Task: estimate the r²SCAN result for tetragonal Al2 Cu1 Ir2 Mg1 Ti2 [P-4m2].
Answer: Ti quadrupolar coupling constant CQ (absolute value) 4.60 MHz, highest NQR transition frequency for Ti 0.926 MHz, principal EFG component Vzz at the Cu site 0.84 ×10²¹ V/m², ηQ(Cu) 0.00, Cu quadrupolar coupling constant CQ (absolute value) 4.48 MHz and highest NQR transition frequency for Cu 2.24 MHz

Task: estimate the r²SCAN+rVV10 result for rhombohedral Ba1 O6 Rb2 Se2 [R-3m].
Answer: Ba quadrupolar coupling constant CQ (absolute value) 13.5 MHz, highest NQR transition frequency for Ba 6.76 MHz, principal EFG component Vzz at the Se site -34.3 ×10²¹ V/m², ηQ(Se) 0.00, principal EFG component Vzz at the O site 13.0 ×10²¹ V/m² and ηQ(O) 0.12

Q: What does r²SCAN+rVV10 give for orthorhombic Cl3 In1 K2 [Pmmn]?
A: The In quadrupolar coupling constant CQ (absolute value) is 163 MHz and the highest NQR transition frequency for In is 27.2 MHz.

Task: estimate the r²SCAN result for tetragonal Ag2 Ca1 Sc1 [P4/mmm].
Answer: Sc quadrupolar coupling constant CQ (absolute value) 5.11 MHz, highest NQR transition frequency for Sc 1.09 MHz, principal EFG component Vzz at the Ag site -1.91 ×10²¹ V/m² and ηQ(Ag) 0.00